We ran r2SCAN+rVV10 on C$_{10}$H$_{12}$O$_{14}$Y$_{2}$ [P$\bar{1}$] and found that its elastic constant (C24) is 5.3 GPa, its elastic constant (C25) is -4.9 GPa, its elastic constant (C26) is 12.9 GPa, its elastic constant (C34) is -11.9 GPa, its elastic constant (C35) is 7.3 GPa and its elastic constant (C36) is 2.8 GPa. We ran AM05 on Al$_{2}$GaIn$_{3}$N$_{6}$ [P3m1] and found that its hole mass (harmonic mean over directions) is 0.405 m_e. We ran r2SCAN+rVV10 on Y6WBi2 [P-62m] and found that its magnetisation is 0.030 T and its spin polarisation at Fermi level is -11 %. We ran DFT-r2SCAN on WAl4 [Cm] and found that its elastic constant (C46) is -17.3 GPa. We ran r2SCAN + spin-orbit coupling on Ni$_{15}$Zn$_{2}$Zr$_{2}$ [R$\bar{3}$m] and found that its magnetic anisotropy constant is 0.19 MJ/m³, its magnetic anisotropy energy is 0.018 meV per magnetic atom, its magnetic anisotropy field is 1.9 T, its magnetic hardness parameter is 1.98, its bound on the energy product is 12 kJ/m³ and its spin magnetisation is 0.25 T. We ran DFT-r2SCAN on H$_{3}$PdRb [P6$_{3}$/mmc] (remark: without LO-TO splitting) and found that its highest zone-center phonon is 1443 cm-1. We ran r2SCAN with HSE06 band edges on a substitutional magnesium impurity at the aluminum site in ordered Ga$_{0.75}$Al$_{0.25}$N [Pm] (at the allowed chemical potentials that minimize its formation energy) (remark: further charges may be stable) and found that its formation energy with Fermi level at valence band top (charge 0) is 2.12 eV and its formation energy with Fermi level at valence band top (charge -1) is 2.61 eV. We ran r2SCAN+U on GeMoO$_{6}$Sc [P4$_{2}$nm] (at a temperature of 600 K) and found that its frequency below which heat is carried (50%) is 92 cm-1 and its frequency below which heat is carried (90%) is 261 cm-1. When GaF$_{3}$ (10$\bar{1}$4) on AlAs (110) is calculated with r2SCAN+rVV10, the work of separation is 1.35 J/m², the shortest distance across is 1.76 Å and the interface dipole is 1.93 eV. When Ge$_{2}$LaNi$_{2}$Zr [P$\bar{3}$m1] is calculated with SevenNet-0 (machine-learned potential), the elastic constant C44 is 34.77 GPa, the Poisson's ratio (Hill average) is 0.356, the longitudinal speed of sound in a polycrystal is 4.571 km/s, the transverse speed of sound in a polycrystal is 2.159 km/s and the elastic Debye temperature is 273.5 K. When Ce2AtBr5 [Pm] is calculated with r2SCAN+U, the energy above hull is 9 meV/atom and the density is 5.24 g/cm³. When F$_{5}$GaIn$_{2}$ [C2/c] is calculated with r2SCAN+rVV10, the electron mass (along b) is 0.46 m_e, the electron mass (at 3° from c) is 0.60 m_e and the electron mass (at 3° from the normal to the bc plane) is 0.69 m_e. We ran DFT-r2SCAN on Al$_{2}$FeHf$_{2}$Ir$_{2}$Mg [P$\bar{4}$m2] and found that its quadrupole coupling size (Hf) is 631 MHz, its highest NQR line (Hf) is 125 MHz, its field gradient Vzz (Fe) is -0.81 ×10²¹ V/m², its field gradient's asymmetry (Fe) is 0.00 and its field gradient Vzz (Al) is -0.19 ×10²¹ V/m². When holes in rhombohedral BaO$_{3}$Ti is calculated with r2SCAN + spin-orbit coupling, the Seebeck coefficient at 300 K (doping 1e+18 per cm³) is 747 μV/K, the Seebeck coefficient at 300 K (doping 1e+19 per cm³) is 549 μV/K, the Seebeck coefficient at 300 K (doping 1e+20 per cm³) is 353 μV/K and the Seebeck coefficient at 300 K (doping 1e+21 per cm³) is 165 μV/K. We ran PBEsol+DMFT on Mn$_{6}$MoW$_{2}$ [Fmmm] and found that its largest lasting moment of a d shell in the paramagnet is 2.051 μB and its largest instantaneous moment of a d shell is 2.774 μB. When BaInRh [P2$_{1}$3] is calculated with DFT-r2SCAN, the interband ε2 (3 eV) is 8.9 and the interband ε2 (5 eV) is 3.7. We ran DFT-HSE06 on F$_{2}$NaO$_{2}$ [P$\bar{1}$] and found that its sizes of the largest moments within atomic spheres (O) is 0.31 μB. When a neutral germanium vacancy in BaGe$_{2}$P$_{2}$ [P4$_{2}$mc] (4e (0.17, 0.5, 0.62), Ge-rich environment) is calculated with DFT-r2SCAN (remark: ends as P on Ge's site beside a vacancy of P), the formation energy is 1.47 eV. When GaN with an a-Ca$_{0.6}$Ta$_{0.4}$O$_{1.6}$ overlayer is calculated with r2SCAN with hybrid band edges (remark: a learned potential made the glass; this method failed a lab check: barrier for electrons), the electron barrier is 1.793 eV. When MgPd (110) on HoTl (110) is calculated with r2SCAN+rVV10, the work of separation is 2.04 J/m², the shortest distance across is 2.69 Å and the contact potential is 0.51 eV. We ran r2SCAN+rVV10 on As$_{6}$Er$_{2}$Sr$_{3}$U [C2/m] and found that its electron effective mass is 22.00 m_e. We ran SOGGA11 on Hf$_{3}$O$_{8}$Sn [P2] and found that its theoretical smallest direct gap is 4.166 eV. We ran DFT-r2SCAN on KO$_{8}$TlW$_{2}$ [C2/c] and found that its mean Bader charge (K) is 0.89 e, its mean Bader charge (Tl) is 1.80 e, its mean Bader charge (W) is 3.09 e and its mean Bader charge (O) is -1.11 e. When CoDyC2 [Amm2, #38] is calculated with DFT-r2SCAN, the colour CIELAB (L*) is 65 and the colour CIELAB (C*) is 7.